Calculated properties

## ThCoGa in P-62m
PBEsol+SOC results
energy below which phonons contribute half of the electrical resistivity at 77 K: 13 meV

## TmPd2Sn in Fm-3m
DFT (r2SCAN) results
energy below which phonons contribute half of the electrical resistivity at 77 K: 5.2 meV

## La2IrAu3Ge4 in P4mm
DFT (r2SCAN) results
energy below which phonons contribute half of the electrical resistivity at 77 K: 7.2 meV

## Pd5InAs in P4/mmm
DFT (r2SCAN) results
energy below which phonons contribute half of the electrical resistivity at 77 K: 11 meV